First-principles data

Within HSE06+SOC, K2Sn2O3 (I213) is found to have a S (undoped, τ ∝ 1/DOS, 900 K) of 954 μV K⁻¹. ZnHgSe2 (P-4m2, No. 115) was studied in r2SCAN+SOC (remark: The undoped crystal's own electrons and holes change the coefficient by 10 μV/K or more up to 10¹⁸ per cm³ at 600 K and up to 10¹⁹ at 900 K, and the second set's often at heavier doping and lower temperature too. Those values, of which some even have their sign reversed, hang on the gap, and on giving electrons and holes the same relaxation time. r2SCAN usually makes a gap too narrow. HSE06 gives these bands a gap of 0.79 eV), where its S (undoped, τ ∝ 1/DOS, 300 K) equals -511 μV K⁻¹, its S (undoped, τ ∝ 1/DOS, 600 K) equals -242 μV K⁻¹ and its S (undoped, τ ∝ 1/DOS, 900 K) equals -157 μV K⁻¹. Within HSE06+SOC, GaMg2Li (Fm-3m, No. 225) is found to have a S (undoped, τ ∝ 1/DOS, 300 K) of 4 μV K⁻¹, a S (undoped, τ ∝ 1/DOS, 600 K) of 11 μV K⁻¹ and a S (undoped, τ ∝ 1/DOS, 900 K) of 17 μV K⁻¹.